Calculated properties

crystal; space group; case; method; lowest optical-branch frequency at the BZ center (negative for an imaginary mode) [1/cm]; mean κ_lat (T = 300 K) [W/m·K]; phonon thermal conductivity perpendicular to the c-axis at 300 K [W/m·K]; mean phonon thermal conductivity κ_ph at 300 K, excluding phonon-isotope scattering [W/m·K]
Al₃P₂Sb; I4̄m2, No. 119; uniaxial strain ε = -1% along [001]; DFT (PBEsol); 77.71; 26.65; 31.25; 26.99